Simulation summary

InSbTe3 (R3m) by r²SCAN+rVV10 and r²SCAN => ⟨ε∞⟩ 23.85
MgCdSi2As4 (I-4) by r²SCAN => ⟨ε∞⟩ 9.90, average total dielectric constant (electronic + ionic) 12.2, mean energy ⟨ħω⟩ of the polar phonon modes 35 meV, ⟨ħω_ph⟩ 26 meV
Ca2Sb2O7 (Fd-3m) by r²SCAN => ⟨ε∞⟩ 3.92
CdAs2 (I4122) by r²SCAN+rVV10 and r²SCAN => ⟨ε∞⟩ 12.46; vs lab value: electronic permittivity 10 (high-frequency reflectivity)
Ag3SbS4 (Pmn21) by r²SCAN => ⟨ε∞⟩ 7.95
Te2SO7 (Pmn21) by r²SCAN => ⟨ε∞⟩ 3.80, average total dielectric constant (electronic + ionic) 14.7, mean energy ⟨ħω⟩ of the polar phonon modes 55 meV, ⟨ħω_ph⟩ 53 meV
CeHf3O8 (P-1) by r²SCAN => ⟨ε∞⟩ 5.10, average total dielectric constant (electronic + ionic) 23.7, mean energy ⟨ħω⟩ of the polar phonon modes 70 meV, ⟨ħω_ph⟩ 43 meV